Computed values

r²SCAN predicts that Nb4C2SbS [P-6m2] has a C_abs/V of a small sphere in water (400–700 nm) of 18 μm²/μm³ and a C_abs/V of a small sphere in water (700–1350 nm) of 3.9 μm²/μm³. r²SCAN with HSE06 band edges gives Zr substituting for Sc in YScO3 [Ibca, #73] (Wyck. 8c, x/a = 0.46, y/b = 0, z/c = 0.25) a charge-state transition level (2−/−) referenced to the VBM of 5.33 eV, a charge-state transition level (2−/−) under the CBM of 0.29 eV, a charge-state transition level (3−/2−) referenced to the VBM of 5.51 eV and a charge-state transition level (3−/2−) under the CBM of 0.10 eV. r²SCAN+rVV10 predicts that La4SbAs3 [Pmmm, #47] has a Fermi-level DOS projected onto La 5d orbitals (per eV per La atom) of 0.027, a Fermi-level DOS projected onto La 4f orbitals (per eV per La atom) of 0.009, a Fermi-level DOS projected onto Sb 5s orbitals (per eV per Sb atom) of 0.00, a Fermi-level DOS projected onto Sb 5p orbitals (per eV per Sb atom) of 0.054, a Fermi-level DOS projected onto As 4s orbitals (per eV per As atom) of 0.00 and a Fermi-level DOS projected onto As 4p orbitals (per eV per As atom) of 0.031. OFR2 gives phenacite-type Ge3N4 (pressure: 10 GPa) an average volume per atom of 12 Å3/atom. r²SCAN gives AuSnAs2 [C2/m, #12] an elastic modulus c44 of 36.7 GPa, an elastic modulus c55 of 37.6 GPa, an elastic modulus c66 of 34.3 GPa, an elastic modulus c15 of 34.3 GPa, an elastic modulus c25 of -17.0 GPa and an elastic modulus c35 of 7.0 GPa. PBEsol + spin-orbit coupling gives Hf2V3Co [R-3m, #166] an electrical resistivity at 300 K of 45 μΩ cm. r²SCAN+rVV10 gives KNaSn2I6 [R3, #146] an avg. Bader vol. (K) of 22.6 Å³, an avg. Bader vol. (Na) of 10.6 Å³, an avg. Bader vol. (Sn) of 25.4 Å³ and an avg. Bader vol. (I) of 54.0 Å³. spin-polarised G0W0@r²SCAN+U (with PBEsol+U's spin-orbit coupling added) predicts that LiNi3O4 [C2/m, #12] (start: r²SCAN+U) has a CBM spin splitting (G0W0+SOC, r²SCAN+U starting point) of 1.45 eV and an energy of the lowest empty d state above the CBM (G0W0 on r2SCAN+U, with SOC) of 0.00 eV. PBEsol predicts that Sr2IrCuN2 [Pmmm, #47] (lattice fixed to that of Ca2IrCuN2) has a frequency of the lowest Γ-point optical mode (negative values denote imaginary frequencies) of 85.74 cm-1. HSE06 + spin-orbit coupling gives electrons in Zn2SnTe4 [P-42m] a Seebeck coefficient at 300 K and a carrier concentration of 1e+18 cm⁻³ of -260 uV/K, a Seebeck coefficient at 300 K and a carrier concentration of 1e+19 cm⁻³ of -128 uV/K and a Seebeck coefficient at 300 K and a carrier concentration of 1e+20 cm⁻³ of -43 uV/K. PBEsol gives Br substituting for Si (6-fold site) in Fe3Al2Si3 [P-1, #2] (sublattice concentration 1/12) a calculated energy gap between occupied and unoccupied states of 0.000 eV. HSE06 gives a complex of Te substituting for Sb and Si substituting for Sb in GaSb a total magnetization for charge state q = 0 of 0 Bohr magnetons. r²SCAN gives Zr6CSb [R-3, #148] an E_f of -0.5 eV atom⁻¹. r²SCAN predicts that AgCdRhF6 [P42nm, #102] has a mn* parallel to the (001) plane of 1.2 m_0 and a me* along c of 5.2 m_0. PET-OMat-S (machine-learned potential) gives Ni2Ge [P63/mmc, #194] (+0.5% equibiaxial strain in (11-20)) a frequency of the lowest Γ-point optical mode (negative values denote imaginary frequencies) of 90.68 cm-1. r²SCAN+rVV10 gives C5H18B9N [P-1, #2] a n(N 2p) per atom summed over filled states of 3.5 and a band center ε_2p − E_VBM of occupied N states of -6.59 eV. r²SCAN+rVV10 shifted to the HSE06 gap predicts that Fr3Ag3Bi2 [R-3m, #166] has a long-wavelength index of refraction of 2.89, an electronic dielectric constant of 8.34, an index of refraction at 589 nm of 4.18, a double refraction at long wavelengths of 0.101, a refractive-index anisotropy at 589 nm of 0.400 and a photon energy hν at the 1 per micron onset of direct absorption of 1.80 eV. r²SCAN with HSE06 band edges gives Hf substituting for Nd in Nd(SO4)(OH) [P21/c, #14] (at the allowed chemical potentials that minimize its formation energy) a formation energy with the Fermi level at midgap of 1.86 eV. r²SCAN gives La3RuAg2 [P2/m] an ε2 at 3 eV excluding the intraband (Drude) term of 11 and an ε2 at 5 eV excluding the intraband (Drude) term of 6.4. PBEsol gives the (11-20) facet of Au2Cu2Sn3Bi [P3m1, #156] (6.4 Å slab) a surface energy of 0.8 J/m². r²SCAN gives HfFe5 [F-43m, #216] (-1% equibiaxial strain in (001)) a near-Fermi-level density of states (DOS, window half-width ≈ 0.2 eV) of 0.368 states/eV per atom, a spin polarisation near the Fermi level of -29.01 %, a maximum site-projected spin moment of 3.036 Bohr magnetons, a M_orb for the most magnetic atomic species of 0.043 Bohr magnetons, a strain energy of 2.545 meV per atom and an average in-plane normal stress (+ tensile, − compressive) of -3.140 GPa. r²SCAN predicts that Ta2Ir5RuC4 [I4/mmm] has an average volume per atom of 12 Å3/atom. PET-OMat-S+D3(BJ) (machine-learned potential) gives RbVBr6 [F-43m, #216] (uniaxial strain ∥ [001]: +4.5%) a strain energy of 1.395 meV per atom and a σ (uniaxial, tension positive) of 0.286 GPa. r²SCAN+rVV10 with HSE06 band edges gives a film of fcc Pd(110) on orthorhombic Si2N2O(110), lattice match 3 (remark: this method failed a lab check: a barrier's change between two metals on one substrate) a Schottky barrier to the conduction band of 4.52 eV and a Schottky barrier to the valence band of 2.14 eV.